Calculated properties

r2SCAN run on CaYCuS3 [P21/m, #11] finished: convex hull distance ΔE_hull = 15 meV/atom, cohesion energy = 5.05 eV/atom, mass per unit volume = 3.75 g cm⁻³